CoGe2 (Cmce), temperature: 600 K
functional: r²SCAN
frequency below which heat is carried (50%): 73 cm-1
frequency below which heat is carried (90%): 175 cm-1

V(SeO3)2 (P2_1/c), temperature: 600 K
functional: r2SCAN+U
frequency below which heat is carried (50%): 49 cm-1
frequency below which heat is carried (90%): 235 cm-1

Rb3PS4 (Pnma), temperature: 300 K
functional: r2SCAN+rVV10
frequency below which heat is carried (50%): 28 cm-1
frequency below which heat is carried (90%): 83 cm-1

AlCrS3 (Cmc2_1), temperature: 600 K
functional: r2SCAN+rVV10
frequency below which heat is carried (50%): 69 cm-1
frequency below which heat is carried (90%): 165 cm-1

SrAu2S4 (I41/a), at 600 K
functional: r²SCAN
frequency below which heat is carried (50%): 34 cm-1
frequency below which heat is carried (90%): 69 cm-1

Al2Se3 (P3m1), temperature: 300 K
functional: r2SCAN+rVV10
frequency below which heat is carried (50%): 71 cm-1
frequency below which heat is carried (90%): 120 cm-1

Ca2ZnN2 (I4/mmm), temperature: 300 K
functional: r²SCAN
frequency below which heat is carried (50%): 101 cm-1
frequency below which heat is carried (90%): 238 cm-1

Sb4Te3 (R-3m), temperature: 300 K
functional: r2SCAN+rVV10
frequency below which heat is carried (50%): 39 cm-1
frequency below which heat is carried (90%): 109 cm-1